First-principles data

1. La$_3$MgN [Cmmm, no. 65]: r2SCAN+rVV10 real part ε$_1$ of the complex permittivity for 633 nm light -7.0, imaginary dielectric function ε$_2$(633 nm) 13
2. zinc-blende SiGe [F-43m], B on Si's site next to a vacancy of Ge, an ordered alloy: hybrid DFT (HSE06) (remark: B_Si–v_Ge(-2) can rearrange into a lower defect) μ$_{spin}$(q = -2) 1 μB